Within r2SCAN+rVV10, ScAl3C3 [P63/mmc] is found to have a cell volume V (Z = 2) of 161.6 Å³.

Within MACE-MPA-0 (machine-learned potential), Cu2NiSn [#63] is found to have a cell volume V of 221.5 Å³, a number of formula units Z of 4 and a volume per atom of 13.85 Å³.

Al8AsP7 [#42] was studied in DFT (PBEsol), where its cell volume V equals 1328 Å³, its number of formula units Z equals 4 and its volume per atom equals 20.76 Å³.

Within HISS, IrKTe2 [#164] is found to have a cell volume V of 111.6 Å³, a number of formula units Z of 1 and a volume per atom of 27.90 Å³.